Calculations on BaCaGa4O8 in Imm2 with DFT-r2SCAN yield a Frohlich coupling (hole) of 6.2 and a Frohlich coupling (electron) of 2.3.